First-principles data

Compound, Space group, Case, Functional, Result, experimental value
tetragonal Ba4Co2Ti2O11, I4/mmm, -, r2SCAN, maximum on-site magnetic moment 2.75 Bohr magnetons; saturation magnetic polarisation J_s 0.00 T; energy of the lowest non-ferromagnetic order relative to the ferromagnetic state -9.4 meV per magnetic atom, -
orthorhombic potassium metatitanate, Cmc21, gap: G0W0, the Bethe-Salpeter equation (on r2SCAN's bands), BSE-calculated electron–hole binding energy of the lowest-lying spin-singlet exciton 2.307 eV; offset above S_1 of the lowest singlet exciton that is not optically dark 0.000 meV; singlet–triplet exchange splitting of the lowest exciton 193.0 meV, -
MnCrO4, C2/m, -, r2SCAN+rVV10, theoretical density 4.57 g/cm³; formation energy with respect to competing phases 174 meV per atom; cohesive energy 5.09 eV/atom; electronic DOS g(E_F) 0.37 per eV per atom, -
Ca2CrOsO6, P21/c, -, r2SCAN+U, maximum on-site magnetic moment 2.30 Bohr magnetons; saturation magnetic polarisation J_s 0.00 T; energy of the lowest non-ferromagnetic order relative to the ferromagnetic state -144 meV per magnetic atom, -
tetragonal CdRu2O6, P42/mnm, -, r2SCAN, maximum on-site magnetic moment 1.22 Bohr magnetons; saturation magnetic polarisation J_s 0.00 T; energy of the lowest non-ferromagnetic order relative to the ferromagnetic state -182 meV per magnetic atom, -
PdAg4Cd2In2, Fmmm, -, r2SCAN, width of the energy window where the principal components of Re ε differ in sign 0.00 eV; chroma C* 5; L* colour parameter 86; CIELAB red–green component 4; CIELAB yellow-blue coordinate b* 3; minimum plasma energy over polarizations 6.77 eV, -
orthorhombic KYbF3, Pnma, -, PBE, theoretical density 4.88 g/cm³; formation energy with respect to competing phases -6 meV per atom; cohesive energy 4.49 eV/atom; electronic DOS g(E_F) 0.69 per eV per atom, -
orthorhombic MgBe4O5, Cmc21, -, r2SCAN, theoretical density 3.05 g/cm³; formation energy with respect to competing phases 62 meV per atom; cohesive energy 6.03 eV/atom, -
ε-NbN, P63/mmc, -, r2SCAN, theoretical density 8.21 g/cm³; formation energy with respect to competing phases 246 meV per atom; cohesive energy 6.70 eV/atom; electronic DOS g(E_F) 0.57 per eV per atom, "NbN (B1 (NaCl), Fm-3m): density 8.43 g/cm³; NbN (NaCl type, Fm-3m): cohesive energy 7.49 eV per atom"
monoclinic LiSn, P2/m, -, PBE, magnetization M 0.00 μB per atom, -
LiAgSe, F-43m, -, "r2SCAN, with polar phonons by Feynman's polaron", effective mass of the large electron polaron 0.118 m_0; hole large-polaron effective mass 0.829 m_0, -
CdTi(BO3)2, P-31c, gap: G0W0, "the Bethe-Salpeter equation (on r2SCAN's bands, from G0W0's gap)", theoretical energy of the lowest optically active exciton (with E_g from G0W0) 4.27 eV, -